First-principles data

ZnPdIr2Sc4 (R-3m) by r2SCAN => interband contribution to ε2 at 0.5 eV 75, interband contribution to ε2 at 0.75 eV 50, interband contribution to ε2 at 1 eV 38, interband contribution to ε2 at 1.25 eV 17, interband contribution to ε2 at 1.5 eV 11, interband contribution to ε2 at 2 eV 9.9
In2Au4La3 (C2/m) by r2SCAN => stiffness coefficient c11 91.2 GPa, stiffness coefficient c12 74.8 GPa, stiffness coefficient c13 58.7 GPa, stiffness coefficient c22 140 GPa, stiffness coefficient c23 67.8 GPa, stiffness coefficient c33 99.6 GPa
Sn2Hg3Ag4Se9 (P1) by HSE06 + SOC => Seebeck coefficient at zero doping and T = 600 K -628 μV/K, Seebeck coefficient at zero doping and T = 900 K -449 μV/K
Zn2Y3Sr (P4/mmm), at the lattice parameters of SrCa3Zn2 by revTPSS => calculated electronic band gap 0.0 eV
(1 1 2) GaCo4Fe2Si surface (P4/mmm) by r2SCAN => surface formation energy 2.4 J/m2
chalcopyrite-type ZnGeP2 by vdW-DF3-opt2 => G (polycrystalline average) 49.5 GPa, E (polycrystalline average) 122 GPa, isotropic Poisson's ratio 0.238, elastic stiffness coefficient c11 124 GPa, elastic stiffness coefficient c12 54.5 GPa, elastic stiffness coefficient c13 55.7 GPa
BiAu4Ca3 (R-3m) by r2SCAN => Bader partial charge averaged over Ca sites 1.42 e, Bader partial charge averaged over Au sites -1.05 e, Bader partial charge averaged over Bi sites -0.08 e
AlAgLa2Te5 (Cmc21) by r²SCAN+rVV10 => F_vib including zero-point energy at 50 K 19 meV/atom, F_vib including zero-point energy at 100 K 11 meV/atom, F_vib including zero-point energy at 200 K -19 meV/atom, F_vib including zero-point energy at 298 K -61 meV/atom, F_vib including zero-point energy at 600 K -233 meV/atom, F_vib including zero-point energy at 1000 K -520 meV/atom